Calculated properties

## a-As5Se95 (at.%)
r2SCAN+rVV10 results
remark: a learned potential made the glass; this method failed its lab check; its conductivities tend to be low
Allen-Feldman thermal conductivity at 300 K: 0.134 W/(m K)
thermal diffusivity at 300 K: 0.105 mm²/s

## amorphous Ga45In45Zn10 oxide
r2SCAN+rVV10 results
remark: a learned potential made the glass; this method failed its lab check; its conductivities tend to be low
Allen-Feldman thermal conductivity at 300 K: 0.828 W/(m K)
thermal diffusivity at 300 K: 0.319 mm²/s